According to r2SCAN, CoCuNi4Al8 (space group P2/m) has a mean bond length between the Cu site and its 14 nearest neighbours of 2.642 Å.